DFT results

When HfMoFe (Imma) is calculated with r²SCAN, the formation energy per atom is -0.08 eV atom⁻¹. When FePTe (P21/c) is calculated with r2SCAN + SOC (remark: The undoped crystal's own electrons and holes change the coefficient by 10 μV/K or more up to 10¹⁹ per cm³ at 900 K, and the second set's often at heavier doping and lower temperature too. Those values, of which some even have their sign reversed, hang on the gap, and on giving electrons and holes the same relaxation time. r2SCAN usually makes a gap too narrow), the intrinsic S at T = 600 K (DOS scattering model) is -127 uV/K and the intrinsic S at T = 900 K (DOS scattering model) is -230 uV/K. We ran r²SCAN on Sc6GeP2Te3 (C2/m) and found that its ħω_p (intraband, unscreened) is 3.27 eV, its minimum Drude plasma frequency over polarization directions is 2.19 eV, its lowest plasmon energy is 16.94 eV, its solar absorptivity of the opaque material is 61 %, its luminous transmittance of a 10 nm thick film is 40 % and its spectral width of the hyperbolic regime is 0.23 eV. We ran r2SCAN with HSE06 band edges on the O vacancy (V_O) in lanthanum aluminate (Cmcm) (8f (0, 0.31, 0.09)) and found that its (-/2-) double acceptor level above the valence band is 6.03 eV and its (-/2-) double acceptor level below the conduction band is 0.05 eV. When the neutral Co vacancy (V_Co) in Zr6CoIn2 (P-62m) (Co-rich growth conditions) is calculated with r²SCAN, the defect formation energy is 1.64 eV. We ran MS2 on Y2AgBiAl2Ti2O12 (P1) and found that its density is 6.40 g/cm^3. When Ta2Ru3In (P4/mmm) is calculated with HSE, the lowest zone-center optical phonon frequency (negative if imaginary) is 86.85 cm⁻¹. When SrNiIrO6 (P312) is calculated with r2SCAN+U, the V/N is 13.1 Å³ per atom. We ran r²SCAN on CdRhIO6 (P-31c) and found that its calculated band-gap energy is 1.17 eV. When Sr3Cu2Al7 (R-3m) is calculated with r²SCAN, the V/N is 20.7 Å³ per atom. When AuSb5 (C2/m) is calculated with r2SCAN+rVV10, the C11 is 101 GPa, the C12 is 70.1 GPa, the C13 is 22.2 GPa, the C22 is 103 GPa, the C23 is 24.1 GPa and the C33 is 163 GPa. We ran r2SCAN+rVV10 on Ba3Pd2Sb3 (Cmcm) and found that its ħω_p (intraband, unscreened) is 2.82 eV, its minimum Drude plasma frequency over polarization directions is 1.96 eV, its lowest plasmon energy is 11.16 eV, its solar absorptivity of the opaque material is 61 %, its luminous transmittance of a 10 nm thick film is 47 % and its spectral width of the hyperbolic regime is 0.00 eV. We ran r²SCAN on La2Ni4RhGe3 (P-4m2) (remark: metallic, and in good metals electrons carry most of the heat) and found that its bulk modulus divided by modulus of rigidity is 3.53, its longitudinal sound velocity vL is 4.63 km s⁻¹, its vt is 2.10 km s⁻¹, its average sound speed v_avg is 2.37 km s⁻¹, its ΘD is 275 K and its minimum lattice thermal conductivity is 0.74 W/(m·K). We ran HSE on Cs4Pm3BiS8 (R-3m) (remark: 4f levels left out) and found that its calculated SOC-corrected band gap is 2.86 eV. We ran r²SCAN on the (110) surface of pyrochlore Sc2Si2O7 (Fd-3m) (ending in half a plane of ScSi over 2 O) and found that its position of filled surface states above the valence band edge is 0.46 eV and its directionally averaged tensile surface stress is 3.3 N/m. When the 155Gd Mössbauer spectrum of GdCu2O4 (I41/a) is calculated with r²SCAN, the Gd isomer shift relative to the SmPd3 source is 0.52 mm/s, the Gd quadrupole coupling constant is 1.32 mm/s, the principal EFG component Vzz at the Gd site is 3.00 ×10²¹ V/m² and the EFG asymmetry parameter η at the Gd site is 0.39. When Ba3In3Sn8 (Immm) is calculated with r²SCAN, the density of states at the Fermi level is 0.37 per eV per atom. We ran r²SCAN on Ca3MgCu3 (Cmcm) and found that its shear elastic modulus is 17.2 GPa, its E-modulus is 45.2 GPa, its Poisson's coefficient ν is 0.32, its density is 3.43 g/cm^3, its bulk modulus is 41.2 GPa and its universal anisotropy factor AU is 0.58. We ran r2SCAN+rVV10 on PBr5 (Pbcm) and found that its ∂Eg/∂p is 78.6 meV/GPa, its calculated band-gap deformation potential dE_g/d ln V is -0.79 eV and its bulk modulus is 10.1 GPa. When Cd2Br3Cl (Pm) is calculated with HSE, the calculated minimum vertical gap between the valence and conduction bands is 4.12 eV, the calculated SOC-corrected band gap is 3.96 eV and the calculated SOC-corrected minimum direct gap is 3.97 eV. When Mg6Ir2Pt (P-3m1) is calculated with r²SCAN, the interband imaginary permittivity ε″ at 3 eV is 13 and the interband imaginary permittivity ε″ at 5 eV is 4.7. When Ni3RhSe6 (R3) is calculated with HSE, the calculated band-gap energy is 0.00 eV. We ran r²SCAN on RbDyO2 (R-3m) (at 600 K) and found that its median velocity of phonons carrying heat along the best-conducting direction is 2.0 km s⁻¹ and its median relaxation time τ of the heat carriers in the direction of maximum thermal conductivity is 3.2 ps. When a (001) slab of LaPtGe2 (Cmcm) (6.6-Å-thick slab) is calculated with HSE, the density of states within about 0.2 eV of the Fermi energy is 0.589 states/eV per atom.